DFT results

Task: estimate the PBEsol+DMFT result for ordered Mn₂Ga₀.₅Al₀.₅ (Cmmm) ((001) biaxial strain, ε = -3.6%).
Answer: electronic specific heat coefficient C_el/T 10.815 mJ/(mol K²)

Q: What does r2SCAN meta-GGA give for SrMg₃Si₂ (C2/m)?
A: The energy above the convex hull is 52 meV atom⁻¹, the crystal binding energy relative to isolated atoms is 3.00 eV/atom, the DOS at E_F is 0.29 per eV per atom, the γ_bare is 4.14 mJ/(mol K²) and the mass per unit volume is 2.63 g/cm³.

Task: estimate the r2SCAN meta-GGA result for Zr₂RhZn (P4/mmm).
Answer: energy above the convex hull 49 meV atom⁻¹, crystal binding energy relative to isolated atoms 5.12 eV/atom, DOS at E_F 0.62 per eV per atom, γ_bare 5.88 mJ/(mol K²) and mass per unit volume 8.09 g/cm³

Q: What does r2SCAN meta-GGA give for Pd₂PtSi (Fmmm)?
A: The energy above the convex hull is 78 meV atom⁻¹, the crystal binding energy relative to isolated atoms is 5.17 eV/atom, the DOS at E_F is 0.19 per eV per atom, the γ_bare is 1.76 mJ/(mol K²), the mass per unit volume is 12.51 g/cm³ and the energy of formation including the spin-orbit interaction is -0.515 eV/atom.